Calculated properties

At the DFT-r2SCAN level, Ca2Ir2Al [Immm] shows a magnitude of the Al quadrupole coupling constant of 17.9 MHz and a highest pure quadrupole resonance frequency of aluminum of 5.20 MHz.